First-principles data

crystal & space group & method & remark & result \\
\hline
TmPrFe₂Si₄ & Immm & DFT (PBE) & - & unit cell volume (32 atoms) 542.4 Å³ \\
fluorite-type PtAl₂ & Fm3̄m & HSE06 hybrid DFT & - & unit cell volume 205.7 Å³; number of atoms in the cell 12 \\
Cu₇MgO₈ & P1̄ & r²SCAN+U+rVV10 & - & unit cell volume (Z = 1) 156.6 Å³ \\
NiIr₂S₄ & Fd3̄m & r²SCAN+rVV10 & - & volume of the unit cell 915.6 Å³; number of atoms in the cell 56 \\
Na₆Ni₅Ag₂O₁₀ & Cm & PBE+U & - & unit cell volume 637.6 Å³; number of atoms in the cell 46 \\
MgV₄Co₅ & P4/mmm & DFT (PBEsol) & - & cell volume 120.5 Å³; number of atoms in the cell 10; volume per atom 12.05 Å³ \\
Au7Cu & I4/mmm & DFT (PBEsol) & - & cell volume (16 atoms) 262.1 Å³ \\
CaCuZn & Imma & r2SCAN meta-GGA & - & volume of the conventional unit cell 219.9 Å³; number of atoms in the cell 12 \\
Sn₂Si₃Ge₃ & Pm & DFT-LDA & - & volume of the unit cell 192.3 Å³; number of formula units Z 1 \\
CsFeF₄ & I4̄2m & r²SCAN+U & - & conventional cell volume (12 atoms) 286.0 Å³; volume per atom 23.83 Å³ \\
LiYS₂ & I4₁/amd & r2SCAN meta-GGA & - & unit-cell volume 329.8 Å³; number of atoms in the cell 16 \\
Cd₂SnSe₂Te & I4/mmm & MACE-MPA-0 (machine-learned potential) & - & unit cell volume 322.2 Å³; number of atoms in the cell 12 \\
BaPbTe2 & R-3m & PET-MAD-S 1.6 (machine-learned potential) & - & unit cell volume (hexagonal axes, Z = 3) 467.8 Å³ \\
Y₂CuZnBi₂O₂ & P4̄m2 & HSE06 hybrid DFT & - & unit-cell volume 160.4 Å³; number of formula units Z 1; volume per atom 20.05 Å³ \\
NaSbO2 & P4mm & DFT (PBEsol) & doubtful & cell volume (Z = 1) 59.56 Å³; volume per atom 14.89 Å³ \\
CaMo₂O₂(PO₄)₂ & C2/c & r²SCAN+U & - & unit cell volume (60 atoms) 720.0 Å³ \\
Rb₂SiAs₂ & Ibam & r2SCAN meta-GGA & - & cell volume V 650.6 Å³; number of formula units Z 4 \\
W₃VS₆Te₂ & Imm2 & r²SCAN+D3(BJ) & - & unit-cell volume (24 atoms) 470.3 Å³ \\
LiBaN & P4₂/mmc & PET-MAD-S 1.6 (machine-learned potential) & - & unit cell volume (6 atoms) 122.8 Å³; volume per atom 20.47 Å³ \\
ordered W₀.₅Mo₀.₅S₁.₅Te₀.₅ & P3m1 & PBE+D3(BJ) & - & conventional cell volume 112.9 Å³; number of atoms in the cell 6 \\
TaMo₇ & P4/mmm & EAM (force field) & - & unit-cell volume (8 atoms) 126.8 Å³ \\
Zn2SSe & P3m1 & DFT (PBEsol) & - & cell volume V 83.06 Å³; number of formula units Z 1 \\
Fr₂PoCl₆ & Fm3̄m & r²SCAN+rVV10 & - & conventional cell volume 1184 Å³; number of formula units Z 4; volume per atom 32.89 Å³ \\
BaCl2 & P-62m & DFT (PBE) & - & cell volume (Z = 3) 269.6 Å³; volume per atom 29.95 Å³ \\